Computed values

## CaInVF6 (space group P312), +2% uniaxial strain along [0001]
hybrid DFT (HSE06) results
net magnetization: 0.22 μB/atom

## Ba6Co6O16F (space group #8)
r2SCAN+U results
net magnetization: 0.00 μB/atom

## FeTi2O5 (space group #15)
r2SCAN+U results
net magnetization: 0.00 μB/atom

## ZnAl2Se2S2 (space group C2)
r2SCAN+rVV10 results
net magnetization: 0.00 μB/atom

## CaScCF (space group #88)
DFT (r2SCAN) results
net magnetization: 0.00 μB/atom

## Ti6RhSb2 (space group #189)
DFT (r2SCAN) results
net magnetization: 0.00 μB/atom

## TiNb2V (space group #123)
DFT (r2SCAN) results
net magnetization: 0.00 μB/atom

## Hf5FeSb2 (space group #140)
DFT (r2SCAN) results
net magnetization: 0.32 μB/atom